Calculated properties

Calculations on tetragonal RhCaSb2 in P4/nmm with r²SCAN yield an average volume of calcium atoms by Bader partitioning of 14.2 Å³, an average volume of rhodium atoms by Bader partitioning of 20.6 Å³ and an average volume of antimony atoms by Bader partitioning of 31.0 Å³.
Calculations on NbFeGa in Imma with r²SCAN yield an average volume of niobium atoms by Bader partitioning of 15.8 Å³, an average volume of iron atoms by Bader partitioning of 13.1 Å³ and an average volume of gallium atoms by Bader partitioning of 14.3 Å³.
With r2SCAN+U, we obtain for CuV2(P2O7)2 in P21/c an average volume of copper atoms by Bader partitioning of 13.4 Å³, an average volume of vanadium atoms by Bader partitioning of 7.9 Å³, an average volume of phosphorus atoms by Bader partitioning of 2.8 Å³ and an average volume of oxygen atoms by Bader partitioning of 15.8 Å³.
Calculations on orthorhombic Al3ZnPt2 in Pmc2_1 with r²SCAN yield an average volume of platinum atoms by Bader partitioning of 29.2 Å³, an average volume of zinc atoms by Bader partitioning of 12.8 Å³ and an average volume of aluminum atoms by Bader partitioning of 6.2 Å³.
With r²SCAN, we obtain for orthorhombic Au2Co2Zr5 in Cmce an average volume of zirconium atoms by Bader partitioning of 15.1 Å³, an average volume of cobalt atoms by Bader partitioning of 20.1 Å³ and an average volume of gold atoms by Bader partitioning of 28.3 Å³.
Calculations on ZnHf4N3 in P63/mmc with r²SCAN yield an average volume of zinc atoms by Bader partitioning of 21.5 Å³, an average volume of hafnium atoms by Bader partitioning of 12.7 Å³ and an average volume of nitrogen atoms by Bader partitioning of 12.0 Å³.
Calculations on trigonal Pt2YLaSi2 in P-3m1 with r²SCAN yield an average volume of lanthanum atoms by Bader partitioning of 21.7 Å³, an average volume of yttrium atoms by Bader partitioning of 14.9 Å³, an average volume of platinum atoms by Bader partitioning of 27.9 Å³ and an average volume of silicon atoms by Bader partitioning of 17.4 Å³.
Calculations on tetragonal InY3 in I4/mmm with r²SCAN yield an average volume of yttrium atoms by Bader partitioning of 24.2 Å³ and an average volume of indium atoms by Bader partitioning of 43.3 Å³.
With r2SCAN+rVV10, we obtain for triclinic C15H10N2S in P-1 an average volume of carbon atoms by Bader partitioning of 10.5 Å³, an average volume of hydrogen atoms by Bader partitioning of 6.2 Å³, an average volume of nitrogen atoms by Bader partitioning of 18.5 Å³ and an average volume of sulfur atoms by Bader partitioning of 25.1 Å³.
Calculations on monoclinic VAgP2S6 in P2/c with r2SCAN+rVV10 yield an average volume of silver atoms by Bader partitioning of 18.3 Å³, an average volume of vanadium atoms by Bader partitioning of 9.9 Å³, an average volume of phosphorus atoms by Bader partitioning of 10.7 Å³ and an average volume of sulfur atoms by Bader partitioning of 25.9 Å³.
Calculations on monoclinic NbTe3 in P2_1/m with r2SCAN+rVV10 yield an average volume of niobium atoms by Bader partitioning of 15.1 Å³ and an average volume of tellurium atoms by Bader partitioning of 31.7 Å³.
Calculations on Cu3Ag in P-1 with r²SCAN yield an average volume of copper atoms by Bader partitioning of 12.0 Å³ and an average volume of silver atoms by Bader partitioning of 15.7 Å³.